Simulation summary

With r2SCAN meta-GGA, we obtain for W2AlTlO8 (space group P-3m1) a V_zz(Tl) of -7.80 ×10²¹ V/m², an EFG asymmetry (Tl) of 0.00, a V_zz(Al) of -0.043 ×10²¹ V/m², an EFG asymmetry (Al) of 0.00, a magnitude of e²qQ/h at the Al site of 0.151 MHz and a highest Al NQR frequency of 0.045 MHz.
With r2SCAN meta-GGA, we obtain for AuNiSb4 (space group P2_1/c) a V_zz(Ni) of -2.25 ×10²¹ V/m², an EFG asymmetry (Ni) of 0.28, a magnitude of e²qQ/h at the Ni site of 8.82 MHz and a highest Ni NQR frequency of 4.47 MHz.
With r2SCAN meta-GGA, we obtain for RhTaP (space group Pnma) a V_zz(Ta) of -10.3 ×10²¹ V/m², an EFG asymmetry (Ta) of 0.29, a magnitude of e²qQ/h at the Ta site of 791 MHz, a highest Ta NQR frequency of 168 MHz, a V_zz(Rh) of 1.70 ×10²¹ V/m² and an EFG asymmetry (Rh) of 0.17.
Calculations on Rb3CuS2 (space group R-3c) with r2SCAN+rVV10 yield a V_zz(Rb) of -3.40 ×10²¹ V/m², an EFG asymmetry (Rb) of 0.87, a magnitude of e²qQ/h at the Rb site of 11.0 MHz, a highest Rb NQR frequency of 6.15 MHz, a V_zz(Cu) of -11.2 ×10²¹ V/m² and an EFG asymmetry (Cu) of 0.00.
With r2SCAN+rVV10, we obtain for SrCmI4 (space group C2/c) a V_zz(Sr) of -2.25 ×10²¹ V/m², an EFG asymmetry (Sr) of 0.63, a magnitude of e²qQ/h at the Sr site of 16.6 MHz and a highest Sr NQR frequency of 2.68 MHz.
Calculations on InAgPdBa (space group R3m) with r2SCAN meta-GGA yield a V_zz(Ba) of -10.3 ×10²¹ V/m², an EFG asymmetry (Ba) of 0.00, a magnitude of e²qQ/h at the Ba site of 58.9 MHz, a highest Ba NQR frequency of 29.5 MHz, a V_zz(Pd) of 9.45 ×10²¹ V/m² and an EFG asymmetry (Pd) of 0.00.
With r2SCAN meta-GGA, we obtain for Sc8AsP3Te3 (space group R-3m) a V_zz(Te) of -4.88 ×10²¹ V/m² and an EFG asymmetry (Te) of 0.21.
With r2SCAN+rVV10, we obtain for Ga2AgCsI8 (space group P-3) a V_zz(Ga) of -0.59 ×10²¹ V/m², an EFG asymmetry (Ga) of 0.00, a magnitude of e²qQ/h at the Ga site of 2.45 MHz and a highest Ga NQR frequency of 1.22 MHz.
With r2SCAN meta-GGA, we obtain for Ga2ZnPdMg (space group P2_1/m) a V_zz(Mg) of 2.18 ×10²¹ V/m², an EFG asymmetry (Mg) of 0.32, a magnitude of e²qQ/h at the Mg site of 10.5 MHz, a highest Mg NQR frequency of 3.09 MHz, a V_zz(Pd) of -2.27 ×10²¹ V/m² and an EFG asymmetry (Pd) of 0.05.
With r2SCAN meta-GGA, we obtain for Y3Fe4B4C3 (space group I4/mmm) a V_zz(Fe) of 2.30 ×10²¹ V/m² and an EFG asymmetry (Fe) of 0.55.
Calculations on Mn2WTi (space group P4/mmm) with r2SCAN meta-GGA yield a V_zz(Mn) of -0.02 ×10²¹ V/m².
With r2SCAN meta-GGA, we obtain for Ni2Rh4Zn (space group C2/m) a V_zz(Ni) of -0.89 ×10²¹ V/m², an EFG asymmetry (Ni) of 0.90, a magnitude of e²qQ/h at the Ni site of 3.47 MHz, a highest Ni NQR frequency of 1.96 MHz, a V_zz(Zn) of 0.97 ×10²¹ V/m² and an EFG asymmetry (Zn) of 0.41.
With r2SCAN meta-GGA, we obtain for Zn2AgLa (space group Cmcm) a V_zz(Zn) of -2.87 ×10²¹ V/m², an EFG asymmetry (Zn) of 0.45, a magnitude of e²qQ/h at the Zn site of 8.47 MHz and a highest Zn NQR frequency of 2.45 MHz.
With r2SCAN meta-GGA, we obtain for MoW2Ta (space group Pmmm) a V_zz(Ta) of 5.42 ×10²¹ V/m², an EFG asymmetry (Ta) of 0.08, a magnitude of e²qQ/h at the Ta site of 416 MHz, a highest Ta NQR frequency of 89.0 MHz, a V_zz(Mo) of -1.86 ×10²¹ V/m² and an EFG asymmetry (Mo) of 0.92.
With r2SCAN meta-GGA, we obtain for Cu2La2Ca (space group P4/mbm) a V_zz(Ca) of 1.21 ×10²¹ V/m², an EFG asymmetry (Ca) of 0.00, a magnitude of e²qQ/h at the Ca site of 1.20 MHz, a highest Ca NQR frequency of 0.257 MHz, a V_zz(La) of -4.09 ×10²¹ V/m² and an EFG asymmetry (La) of 0.31.
Calculations on TaOBr2 (space group C2/m) with r2SCAN+rVV10 yield a V_zz(Ta) of -61.8 ×10²¹ V/m², an EFG asymmetry (Ta) of 0.19, a magnitude of e²qQ/h at the Ta site of 4737 MHz, a highest Ta NQR frequency of 1011 MHz, a V_zz(O) of -1.67 ×10²¹ V/m² and an EFG asymmetry (O) of 0.10.
Calculations on AlMn4SiC2 (space group P-6m2) with r2SCAN meta-GGA yield a V_zz(C) of 0.42 ×10²¹ V/m² and an EFG asymmetry (C) of 0.00.
Calculations on SnRhY2Si (space group C2/m) with r2SCAN meta-GGA yield a V_zz(Rh) of 4.54 ×10²¹ V/m², an EFG asymmetry (Rh) of 0.02, a V_zz(Sn) of 14.1 ×10²¹ V/m², an EFG asymmetry (Sn) of 0.43, a V_zz(Si) of 2.85 ×10²¹ V/m² and an EFG asymmetry (Si) of 0.94.
Calculations on YPdCu (space group P-6m2) with r2SCAN meta-GGA yield a V_zz(Y) of -1.70 ×10²¹ V/m², an EFG asymmetry (Y) of 0.00, a V_zz(Pd) of 5.53 ×10²¹ V/m², an EFG asymmetry (Pd) of 0.00, a magnitude of e²qQ/h at the Pd site of 88.2 MHz and a highest Pd NQR frequency of 26.5 MHz.
Calculations on KMg3PdAs3O12 (space group C2/c) with r2SCAN meta-GGA yield a V_zz(K) of -3.46 ×10²¹ V/m², an EFG asymmetry (K) of 0.32, a magnitude of e²qQ/h at the K site of 5.04 MHz and a highest K NQR frequency of 2.57 MHz.
Calculations on Ni3RhGe2 (space group Pmc21) with r2SCAN meta-GGA yield a V_zz(Rh) of -1.69 ×10²¹ V/m² and an EFG asymmetry (Rh) of 0.53.
Calculations on Cr2SmSi2 (space group I4/mmm) with r2SCAN meta-GGA yield a V_zz(Cr) of 1.57 ×10²¹ V/m², an EFG asymmetry (Cr) of 0.00, a magnitude of e²qQ/h at the Cr site of 5.68 MHz, a highest Cr NQR frequency of 2.84 MHz, a V_zz(Si) of 2.22 ×10²¹ V/m² and an EFG asymmetry (Si) of 0.00.
Calculations on PbAgSF (space group P4/nmm) with r2SCAN meta-GGA yield a V_zz(Ag) of -1.50 ×10²¹ V/m², an EFG asymmetry (Ag) of 0.00, a V_zz(Pb) of 8.40 ×10²¹ V/m², an EFG asymmetry (Pb) of 0.00, a V_zz(S) of 2.90 ×10²¹ V/m² and an EFG asymmetry (S) of 0.00.
Calculations on Mg2GeSe4 (space group I-42m) with r2SCAN+rVV10 yield a V_zz(Mg) of 0.57 ×10²¹ V/m², an EFG asymmetry (Mg) of 0.00, a magnitude of e²qQ/h at the Mg site of 2.75 MHz, a highest Mg NQR frequency of 0.825 MHz, a V_zz(Ge) of 1.71 ×10²¹ V/m² and an EFG asymmetry (Ge) of 0.00.
Calculations on CaAu2In2 (space group P21/m) with r2SCAN meta-GGA yield a V_zz(Ca) of 3.57 ×10²¹ V/m², an EFG asymmetry (Ca) of 0.04, a magnitude of e²qQ/h at the Ca site of 3.52 MHz and a highest Ca NQR frequency of 0.755 MHz.
With r2SCAN+U, we obtain for KNa2NpO4 (space group Fmmm) a V_zz(K) of -3.42 ×10²¹ V/m², an EFG asymmetry (K) of 0.80, a magnitude of e²qQ/h at the K site of 4.98 MHz and a highest K NQR frequency of 2.75 MHz.
Calculations on AgErSi (space group P-62m) with r2SCAN meta-GGA yield a V_zz(Ag) of -1.73 ×10²¹ V/m² and an EFG asymmetry (Ag) of 0.06.
Calculations on LaMg2AuSn (space group I4mm) with r2SCAN meta-GGA yield a V_zz(La) of 9.32 ×10²¹ V/m², an EFG asymmetry (La) of 0.00, a magnitude of e²qQ/h at the La site of 46.4 MHz, a highest La NQR frequency of 9.94 MHz, a V_zz(Mg) of 0.94 ×10²¹ V/m² and an EFG asymmetry (Mg) of 0.00.
With r2SCAN meta-GGA, we obtain for WVNaO6 (space group Cm) a V_zz(Na) of 0.76 ×10²¹ V/m², an EFG asymmetry (Na) of 0.93, a magnitude of e²qQ/h at the Na site of 1.91 MHz, a highest Na NQR frequency of 1.08 MHz, a V_zz(V) of -4.12 ×10²¹ V/m² and an EFG asymmetry (V) of 0.35.
Calculations on Sn3Pd2Mg8 (space group Cmmm) with r2SCAN meta-GGA yield a V_zz(Pd) of -1.91 ×10²¹ V/m², an EFG asymmetry (Pd) of 0.06, a magnitude of e²qQ/h at the Pd site of 30.4 MHz and a highest Pd NQR frequency of 9.12 MHz.
With r2SCAN+rVV10, we obtain for CdCsH (space group Cmcm) a V_zz(H) of 0.33 ×10²¹ V/m², an EFG asymmetry (H) of 0.10, a magnitude of e²qQ/h at the H site of 0.023 MHz and a highest H NQR frequency of 0.018 MHz.
With r2SCAN+rVV10, we obtain for TlGa3I8 (space group C2/m) a V_zz(Tl) of -9.38 ×10²¹ V/m² and an EFG asymmetry (Tl) of 0.57.